Computed values

crystal; functional; remark; result
Fe0.638V0.112P0.15C0.1 metallic glass; r²SCAN; a learned potential made the glass; "harmonic specific heat at 100 K 0.248 J/g·K; harmonic specific heat at 150 K 0.347 J/g·K; harmonic specific heat at 200 K 0.405 J/g·K; harmonic specific heat at 250 K 0.440 J/g·K; harmonic specific heat at 300 K 0.463 J/g·K; harmonic specific heat at 400 K 0.488 J/g·K"
amorphous C59Si23N18 at 2.581 g/cm³; r2SCAN+rVV10; a learned potential made the glass; "harmonic specific heat at 500 K 1.09 J/g·K; harmonic specific heat at 600 K 1.20 J/g·K"
Fe0.59Cr0.09B0.32 metallic glass; r²SCAN; a learned potential made the glass; "harmonic specific heat at 100 K 0.221 J/g·K; harmonic specific heat at 150 K 0.334 J/g·K; harmonic specific heat at 200 K 0.408 J/g·K; harmonic specific heat at 250 K 0.459 J/g·K; harmonic specific heat at 300 K 0.493 J/g·K; harmonic specific heat at 400 K 0.535 J/g·K"
a-Al0.68La0.32O1.5; r2SCAN+rVV10; a learned potential made the glass; "harmonic specific heat at 100 K 0.197 J/g·K; harmonic specific heat at 150 K 0.302 J/g·K; harmonic specific heat at 200 K 0.387 J/g·K; harmonic specific heat at 250 K 0.455 J/g·K; harmonic specific heat at 300 K 0.507 J/g·K; harmonic specific heat at 400 K 0.578 J/g·K"
a-Sb0.29Se0.33S0.38; r2SCAN+rVV10; -; "harmonic specific heat at 100 K 0.227 J/g·K; harmonic specific heat at 150 K 0.273 J/g·K; harmonic specific heat at 200 K 0.297 J/g·K; harmonic specific heat at 250 K 0.310 J/g·K; harmonic specific heat at 300 K 0.318 J/g·K; harmonic specific heat at 400 K 0.327 J/g·K"
a-In0.37Hf0.25Ga0.2Zn0.18O1.54; r2SCAN+rVV10; a learned potential made the glass; "harmonic specific heat at 100 K 0.161 J/g·K; harmonic specific heat at 150 K 0.233 J/g·K; harmonic specific heat at 200 K 0.288 J/g·K; harmonic specific heat at 250 K 0.329 J/g·K; harmonic specific heat at 300 K 0.358 J/g·K; harmonic specific heat at 400 K 0.395 J/g·K"
a-As0.2Te0.6Se0.07S0.13; r2SCAN+rVV10; a learned potential made the glass; "harmonic specific heat at 100 K 0.189 J/g·K; harmonic specific heat at 150 K 0.215 J/g·K; harmonic specific heat at 200 K 0.227 J/g·K; harmonic specific heat at 250 K 0.233 J/g·K; harmonic specific heat at 300 K 0.237 J/g·K; harmonic specific heat at 400 K 0.241 J/g·K"
Fe0.82Ga0.06B0.12 metallic glass; r²SCAN; a learned potential made the glass; "harmonic specific heat at 500 K 0.464 J/g·K; harmonic specific heat at 600 K 0.471 J/g·K"
amorphous Sn55Ga29Al16 oxide; r2SCAN+rVV10; a learned potential made the glass; "harmonic specific heat at 100 K 0.167 J/g·K; harmonic specific heat at 150 K 0.258 J/g·K; harmonic specific heat at 200 K 0.331 J/g·K; harmonic specific heat at 250 K 0.387 J/g·K; harmonic specific heat at 300 K 0.429 J/g·K; harmonic specific heat at 400 K 0.483 J/g·K"
amorphous In93Zn7 oxide; r2SCAN+rVV10; a learned potential made the glass; "harmonic specific heat at 100 K 0.168 J/g·K; harmonic specific heat at 150 K 0.242 J/g·K; harmonic specific heat at 200 K 0.297 J/g·K; harmonic specific heat at 250 K 0.337 J/g·K; harmonic specific heat at 300 K 0.365 J/g·K; harmonic specific heat at 400 K 0.399 J/g·K"